Crystal  Space group  Case  Functional  Remark  Magnetic moment [μB/atom]
Sc$_{8}$PdIn$_{3}$  #186  -  DFT-r2SCAN  -  0.00
SrPb$_{2}$NpO$_{6}$  #146  -  r2SCAN+U  -  0.10
LaY$_{2}$Mg  #123  -  DFT-r2SCAN  -  0.00
TaMoN$_{2}$  #62  -  DFT-r2SCAN  -  0.00
VPdGe  #189  -  DFT (LDA)  not the ground state  0.35
VRh  #221  -  MS2  -  0.91
Co$_{5}$O$_{8}$  #5  -  r2SCAN+U  -  0.00
ZnTaNbO$_{6}$  #1  -  DFT-HSE06  -  0.00
ZnSiF6  R-3  -  r2SCAN+rVV10  -  0.00
Ni$_{3}$AlSi$_{2}$  #191  -  DFT-r2SCAN  -  0.00
Al$_{2}$VO$_{5}$(001) surface  #63  14.3 Å film  DFT-HSE06  -  0.12
Ga$_{5}$Sb$_{3}$S$_{3}$  #25  -  r2SCAN+rVV10  -  0.00
2H-barium nickelate  -  -  r2SCAN+U+rVV10  -  0.00
Tl2SrTiSe4  P21212  -  r2SCAN+rVV10  -  0.00
BiScO$_{3}$  #161  -  DFT-HSE06  -  0.00
CaSnTe2  I41/amd  -  r2SCAN+rVV10  -  0.00